Within DFT (r2SCAN), the (103) surface plane of SrPd2As2 in I4/mmm, #139 is found to have an E_vac − E_F of 3.76 eV.

The (110) surface of Sc5In2Te2 in Cmce (ending in Sc over In) was studied in DFT (r2SCAN), where its E_vac − E_F equals 3.60 eV.

Within hybrid DFT (HSE06), a (100) film of BaMnFeP2 (about 8 Å thick, with V for the outermost Mn) (remark: doubtful) is found to have an E_vac − E_F of 3.52 eV.

Within DFT (r2SCAN), the (013) surface plane of TaRh2 in Pnma, #62 (terminated by TaRh2 over TaRh2) is found to have an E_vac − E_F of 4.86 eV.